{"formula": "Sc6PtAs2Se3", "sg": "C2/m", "xc": "r²SCAN", "dip position in the reflection spectrum [nm]": 600, "reflectivity at the bottom of the spectral dip [%]": 28}
{"formula": "Hf-Ti-Ni compound HfTi2Ni", "sg": "P4/mmm", "xc": "r²SCAN", "ρ × λ (worst axis) [×10⁻¹⁶ Ω m²]": 13.5}
{"formula": "Cr3Si-type Mo3Sn", "xc": "HSEsol", "theoretical band gap E_g [eV]": 0.0}
{"formula": "SrVO2(SeO3)F", "sg": "Pbca", "case": "nickel at the vanadium position (Ni_V), under the most favorable growth conditions for the defect", "xc": "r2SCAN with HSE06 band edges", "remark": "further charges may be stable", "charge-state +3 formation energy (E_F at the VB maximum) [eV]": 0.82, "charge-state +2 formation energy (E_F at the VB maximum) [eV]": 1.18, "charge-state +1 formation energy (E_F at the VB maximum) [eV]": 1.50, "charge-state 0 formation energy (E_F at the VB maximum) [eV]": 3.16, "charge-state -1 formation energy (E_F at the VB maximum) [eV]": 6.03, "charge-state -2 formation energy (E_F at the VB maximum) [eV]": 9.24}
{"formula": "Sr2N2F", "sg": "C2/c", "xc": "HSE06", "max. abs. magnetic moment per N atom (within atomic spheres) [μB]": 0.17}
{"formula": "SrPbMgH6 (strontium lead magnesium hydride)", "sg": "P3m1", "case": "under +2.4% shear between [0001] and [1-100]", "xc": "GGA-PBEsol", "median ħω of optical transitions [eV]": 4.011, "elastic strain energy [meV atom⁻¹]": 0.678, "shear component of the stress tensor [GPa]": 0.781}
{"formula": "Remeika phase Pr3Rh4Sn13", "xc": "r²SCAN", "bulk modulus K [GPa]": 92}
{"formula": "delafossite CuInO2", "sg": "R-3m", "case": "temperature: 300, grain: 50", "xc": "r2SCAN+U", "phonon thermal conductivity in the c direction at 300 K from the BTE with r2SCAN+U force constants [W/(m K)]": 38.28, "normalised phonon thermal conductivity κ_ph/κ_ph,bulk at grain size d = 50 nm and T = 300 K (r2SCAN+U) [%]": 35}
{"formula": "a-IGTO (In:Ga:Sn = 63:29:8)", "xc": "r2SCAN+rVV10", "remark": "a learned potential made the glass", "average Born effective charge of Ga [e]": 2.98, "average Born effective charge of In [e]": 3.26, "average Born effective charge of O [e]": -2.11, "average Born effective charge of Sn [e]": 3.98}
{"formula": "HgF2 (mercury fluoride)", "sg": "P4_2/mnm", "lab value": "HgF2 (cubic, Fm-3m): formation enthalpy -422.6 kJ/mol (298 K)", "xc": "r²SCAN", "formation energy per atom [eV atom⁻¹]": -1.6}
{"formula": "CaPt2O4", "sg": "P42/mmc", "xc": "r²SCAN", "local magnetic moment on Pt [μB]": 0.10, "local magnetic moment on O [μB]": 0.06}
{"formula": "Hf-Ta-Al compound HfTaAl4", "sg": "F-43m", "xc": "SCAN", "average volume per atom [A^3/atom]": 16}
{"formula": "CaFeRhGe2", "sg": "I-4m2", "xc": "r²SCAN", "⟨q_Bader⟩(Ca) [e]": 1.40, "⟨q_Bader⟩(Fe) [e]": 0.32, "⟨q_Bader⟩(Rh) [e]": -0.77, "⟨q_Bader⟩(Ge) [e]": -0.48}
{"formula": "Cu-Au-Zn compound CuAu6Zn2", "sg": "P4_2/mnm", "xc": "r²SCAN", "imaginary part of the interband dielectric function at 3 eV": 7.4, "imaginary part of the interband dielectric function at 5 eV": 4.7}
{"formula": "Ibam Ba2ZnAs2(010) covered by Fm-3m Au(110)", "xc": "r2SCAN+rVV10", "shortest film–substrate distance [angstrom]": 2.44, "interface dipole [eV]": 2.52}
{"formula": "Cs3KPo2O6", "sg": "P-3m1", "xc": "r2SCAN+rVV10", "electron band mass [m_e]": 1.30}
{"formula": "InGaTe2", "sg": "P3m1", "xc": "r2SCAN+D3(BJ)", "remark": "without LO-TO splitting", "highest optical phonon frequency at Γ [cm^-1]": 248}
{"formula": "R32 Ni3Se2(10-11) on Fm-3m Cu(110), fit 3", "xc": "r2SCAN+rVV10", "ideal work of separation [J m-2]": 1.92, "shortest film–substrate distance [angstrom]": 2.33, "contact potential [eV]": 0.146}
{"formula": "NaLi2RuF6 (sodium lithium ruthenium fluoride)", "sg": "R3", "xc": "r²SCAN", "saturation magnetic polarisation J_s [T]": 0.10}
{"formula": "SrNi2TeO6", "sg": "R3", "xc": "r2SCAN+U", "T_N [K]": 25, "MFA critical temperature T_c [K]": 34, "θ_CW [K]": -20, "bandwidth of spin-wave excitations [meV]": 14, "maximum spin wave speed c_max [km s⁻¹]": 3.6, "spin-wave velocity along the slowest direction [km s⁻¹]": 2.2}
{"formula": "AcHFI", "sg": "R3m", "xc": "rVV10", "bulk modulus K [GPa]": 45}
{"formula": "Sr5SnSi2 (strontium tin silicide)", "sg": "I4/mcm", "xc": "r²SCAN", "C11 [GPa]": 64.3, "C12 [GPa]": 20.3, "C13 [GPa]": 20.2, "C33 [GPa]": 51.3, "C44 [GPa]": 26.9, "C66 [GPa]": 34.2}
{"formula": "CuPt3O8 (copper platinum oxide)", "sg": "R-3m", "case": "at 600 kelvin", "xc": "r2SCAN+rVV10", "median group speed of heat-carrying modes in the direction of best heat conduction [km s⁻¹]": 2.7, "median lifetime of phonons carrying heat along the best-conducting direction [ps]": 12}
{"formula": "Ca3Y5S8", "sg": "R-3m", "xc": "r²SCAN", "σ_abs/V for a small spherical nanoparticle in water at λ = 400–700 nm [μm²/μm³]": 43, "σ_abs/V for a small spherical nanoparticle in water at λ = 700–1350 nm [μm²/μm³]": 11}